DFT results

CaAl2Ge2 (space group P-3m1, trigonal) was studied in r2SCAN, where its magnetic moment per formula unit equals 0.00 μB. Within r²SCAN+rVV10, BaBiO3 (space group I4/m, tetragonal) is found to have a net moment of 0.00 μB/formula unit. Within PBEsol, Co3Cu (space group C2/m) (remark: another spin order may be lower) is found to have a magnetic moment per formula unit of 4.91 μB. Within r2SCAN, La3In2Ga3O12 (space group Ia-3d, cubic) is found to have a magnetic moment per formula unit of 0.00 μB. ZnTe (space group F-43m, cubic) was studied in r²SCAN+D4, where its magnetic moment equals 0.00 μB/formula unit. Within r2SCAN, NiInGe (space group P4/mbm, tetragonal) is found to have a magnetic moment of 0.00 μB per formula unit. Ba2LuUO6 (space group Fm-3m, cubic) was studied in r2SCAN, where its magnetic moment per formula unit equals 0.00 μB. Within r2SCAN, MoRuIrO6 (space group P3m1) (remark: another spin order may be lower) is found to have a total magnetic moment of 1.96 μB/formula unit. HfCoB4 (space group Cmmm, orthorhombic) was studied in r2SCAN, where its total magnetic moment equals 0.00 μB per formula unit. Within LDA, FeNiSn2 (space group P6/mmm, hexagonal) (remark: another spin order may be lower) is found to have a magnetic moment of 1.70 μB/formula unit. Within r2SCAN, KBaHgSb (space group P4/nmm, tetragonal) is found to have a net magnetisation of 0.00 μB per formula unit. Within r2SCAN, NaYCu2P2 (space group P-3m1) is found to have a total magnetic moment of 0.00 μB per formula unit. Within r²SCAN+rVV10, ThIBr (space group P6_3/mmc, hexagonal) is found to have a magnetic moment of 0.00 μB per formula unit. K2Si2O5 (space group Pbcn, orthorhombic) was studied in HSE06, where its net magnetic moment equals 0.00 μB per formula unit. Within PBE, EuIn2 (space group Imma, orthorhombic) is found to have a total magnetic moment per formula unit of 7.18 μB. Within r2SCAN, Sr2La3Sb3As (space group P6_3/mcm, hexagonal) is found to have a total magnetic moment per formula unit of 0.79 μB.